First-principles data

Within r2SCAN+U, orthorhombic indium gallium oxide InGaO3 (Pnma, orthorhombic) (no spin) is found to have a density of 7.35 g/cc.
rhombohedral iron phosphide Fe2P (R-3m, rhombohedral) was studied in r2SCAN, where its density equals 6.19 g/cc, its energy relative to competing phases equals 120 meV atom⁻¹, its cohesion energy equals 4.44 eV atom⁻¹ and its density of states at the Fermi energy equals 0.86 per eV per atom. As measured, Fe2P (Fe2P type, P-62m) has a density of 6.77 g/cm³.